First-principles data

cobaltous oxide (P6_3/mmc) by r2SCAN+U => density 6.40 g/cm³ [experiment: CoO (Fm-3m): density 6.44 g/cm³ (single crystal, 298 K)]
Sn3Sb2 (R-3m) by r2SCAN+rVV10 => density 6.87 g/cm³, energy above competing phases 18 meV/atom, cohesive energy 3.19 eV/atom, states at Fermi level 0.37 per eV per atom
cubic caesium potassium antimonide by DFT (r2SCAN) => density 3.43 g/cm³, energy above competing phases -14 meV/atom, cohesive energy 1.80 eV/atom
ScCd3 (Pm-3m) by DFT (r2SCAN) => density 7.42 g/cm³, cohesive energy 2.03 eV/atom, states at Fermi level 0.88 per eV per atom
Mg3W2B10 (Cmmm) by DFT (PBE) => density 6.76 g/cm³, cohesive energy 5.80 eV/atom, states at Fermi level 0.20 per eV per atom
Hf3GeO8 (I-42m) by DFT (r2SCAN) => density 9.42 g/cm³, energy above competing phases 12 meV/atom, cohesive energy 7.11 eV/atom
PbCu2SiS4 (P3_1) by DFT (r2SCAN) => density 5.09 g/cm³, energy above competing phases 60 meV/atom, cohesive energy 3.91 eV/atom [experiment: PbCu2SiS4 (α, trigonal): density 5.0664 g/cm³ (calculated from X-ray cell)]
TlInTe (P3m1) by r2SCAN+rVV10 => density 7.55 g/cm³, cohesive energy 2.78 eV/atom, states at Fermi level 0.116 per eV per atom